{"compound": "Ti2FePtSb2", "space_group": "I-42d", "system": "V_Ti center", "method": "r²SCAN with HSE06 band edges", "(2-/3-) charge transition level above the VBM [eV]": 0.97, "(2-/3-) charge transition level below the CBM [eV]": 0.63}
{"compound": "needle-like SrHfSe3", "space_group": "Pnma", "method": "r²SCAN+rVV10", "energy above hull (E_hull) [meV/atom]": 25, "energy of cohesion [eV atom⁻¹]": 5.20, "volumetric mass density [g/cm3]": 6.41, "formation energy with SOC [eV atom⁻¹]": -1.855}